Computed values

We ran PBEsol on Ru1 Ti3 [P4/mmm] and found that its unit-cell volume (4 atoms) is 61.29 Å³.

When layered antiperovskite Li₇O₂Br₃ is calculated with PBEsol, the unit cell volume (Z = 2) is 327.5 Å³.

We ran PBE on Ge2 Pd3 Si1 Tm3 [P6̄2m] and found that its unit-cell volume is 167.8 Å³ and its number of formula units Z is 1.

We ran r2SCAN on Ca4 O32 Rh1 V8 Zr3 [I4̄2m] and found that its volume of the unit cell (Z = 2) is 1210 Å³.

We ran r2SCAN on FeN [F-43m] and found that its unit cell volume is 87.60 Å³ and its number of atoms in the cell is 8.

When FeVO4 [F222] is calculated with r2SCAN, the unit cell volume (Z = 4) is 262.1 Å³ and the volume per atom is 10.92 Å³.

We ran PET-OMAD-S (machine-learned potential) on zinc-blende gallium antimonide and found that its cell volume is 228.1 Å³ and its number of formula units Z is 4.

We ran MACE-MPA-0 (machine-learned potential) on Ag3 Al3 Ni2 [P4mm] and found that its volume of the conventional unit cell is 120.0 Å³, its number of formula units Z is 1 and its volume per atom is 15.00 Å³.

We ran MACE-MPA-0+D3(BJ) (machine-learned potential) on Bi1 P1 Se1 Sr4 [I4mm] and found that its cell volume is 504.2 Å³, its number of formula units Z is 2 and its volume per atom is 36.02 Å³.

When Br4 Cl2 Hf1 In2 [C2/m] is calculated with PBEsol, the unit cell volume is 533.4 Å³ and the number of atoms in the cell is 18.

When Ag1 Hf1 V1 [P4/nmm] is calculated with PET-OMAD-S (machine-learned potential), the volume of the unit cell is 101.3 Å³ and the number of formula units Z is 2.

When bismuth antimonide [R3m] is calculated with r2SCAN, the conventional cell volume (hexagonal axes) is 205.4 Å³ and the number of atoms in the cell is 6.

When Br3 Cl1 Cs1 O1 V1 [P1] is calculated with r²SCAN+rVV10, the unit-cell volume is 202.4 Å³ and the number of formula units Z is 1.

When Cu1 Nb1 [P4/mmm] is calculated with r2SCAN, the volume of the unit cell (2 atoms) is 29.56 Å³.

We ran SevenNet-l3i5 (machine-learned potential) on niobium [Fddd] and found that its unit cell volume is 149.3 Å³ and its number of atoms in the cell is 8.

We ran r2SCAN on Ni4 Si1 Sr1 [Cccm] and found that its unit cell volume (24 atoms) is 340.1 Å³.

We ran PBEsol on zinc-blende AlAs [F-43m] and found that its volume of the unit cell is 183.4 Å³, its number of formula units Z is 4 and its volume per atom is 22.92 Å³.

When Ca2 Ga1 O6 Sb1 [I4/m] is calculated with PBEsol, the unit cell volume is 229.8 Å³, the number of atoms in the cell is 20 and the volume per atom is 11.49 Å³.

We ran PBEsol on Cd2 S3 Zn1 [Pmn2₁] and found that its conventional cell volume (12 atoms) is 272.5 Å³.

We ran r2SCAN on rutile GeO2 [P42/mnm] and found that its unit cell volume is 56.08 Å³, its number of atoms in the cell is 6 and its volume per atom is 9.346 Å³.

When La1 Pt3 Sn1 [I4mm] is calculated with r2SCAN, the unit cell volume (Z = 2) is 210.4 Å³ and the volume per atom is 21.04 Å³.

When CuF3 [R-3c] is calculated with r2SCAN, the volume of the conventional unit cell (hexagonal axes, Z = 6) is 266.2 Å³.

We ran r2SCAN on monticellite (calcium magnesium orthosilicate) and found that its volume of the conventional unit cell is 339.9 Å³ and its number of formula units Z is 4.

We ran rev-vdW-DF2 on antimony telluride [R3m] and found that its unit-cell volume (hexagonal axes, Z = 3) is 499.2 Å³.

When Mg2CdO3 [P-3m1] is calculated with PBEsol, the volume of the conventional unit cell (6 atoms) is 63.42 Å³ and the volume per atom is 10.57 Å³.

We ran r2SCAN on Sr2NiRh3O8 [R-3m] and found that its volume of the unit cell (hexagonal axes, Z = 3) is 557.8 Å³ and its volume per atom is 13.28 Å³.

When Ag2ClBr [Fd-3m] is calculated with PBE, the unit cell volume is 1502 Å³ and the number of formula units Z is 16.

We ran PBEsol on Ga2 Ta1 Zn1 [Cmmm] and found that its unit cell volume is 123.4 Å³ and its number of atoms in the cell is 8.

When Sr5 Tl4 Zn1 [P4/mmm] is calculated with r2SCAN, the conventional cell volume (Z = 1) is 327.7 Å³.

We ran r2SCAN on Na3As-type K3As [P63/mmc] and found that its unit-cell volume (Z = 2) is 297.7 Å³.

When In1 N4 Sc1 Y2 [R3m] is calculated with PET-OMat-S+D3(BJ) (machine-learned potential), the unit cell volume (hexagonal axes) is 315.4 Å³ and the number of formula units Z is 3.

When Co5 Mo1 Ru1 W1 [C2] is calculated with r2SCAN, the unit cell volume is 562.5 Å³ and the number of formula units Z is 6.